DFT results

NbSi<sub>2</sub> (niobium disilicide) [P3<sub>1</sub>12, trigonal], substitutional Ta on the Nb site, 1/9 substitution by GGA-PBE -> lattice parameter a 4.809 Å, cell length c 6.611 Å, average nearest-neighbor distance at the 10-coordinate dopant site 2.717 Å, volume change per atom -0.044 %
In (indium), (001)-oriented film, slab thickness of about 7 Å by GGA-PBEsol -> lattice parameter a 3.723 Å, avg. NN distance r<sub>NN</sub> 3.185 Å, geometric thickness (center to center of the outermost atoms) 5.379 Å
CeMg2Si2-type BaPd<sub>2</sub>As<sub>2</sub> by r²SCAN -> lattice parameter a 4.375 Å, cell length c 5.817 Å, mass density 7.457 g/cc, avg. NN distance r<sub>NN</sub> 2.741 Å, average distance d<sub>avg</sub> from Ba to the 16 nearest atoms 3.557 Å [observed: a = 4.346, c = 5.758 Å (CeMg2Si2 type)]
Li (lithium) [Im-3m, cubic], pressure: 0.5 GPa by GGA-PBEsol -> lattice parameter a 3.394 Å, mass density 0.590 g/cc, avg. NN distance r<sub>NN</sub> 2.939 Å, smallest first-neighbour distance of lithium 2.939 Å, longest Li–X distance (X = first-shell neighbor) 2.939 Å, volumetric change -3.393 % [observed: Li (Im-3m) at ambient pressure: a = 3.51 Å; Li (bcc, Im-3m) at ambient pressure: density 0.53 g/cm³ (298 K)]